CdZnTe2 [P3m1, no. 156] was studied in PBE, where its cell volume (4 atoms) equals 131.3 Å³ and its volume per atom equals 32.83 Å³.